Computed values

| crystal | symmetry | theory | k_film(248 nm) | 248 nm refractive index (RI) of the film |
|---|---|---|---|---|
| BaRhPb | C2/m | r²SCAN+rVV10, with independent particles | 1.89 | 1.59 |
| orthorhombic LaNiP2 | Pnma, No. 62 | r²SCAN, with independent particles | 1.91 | 2.20 |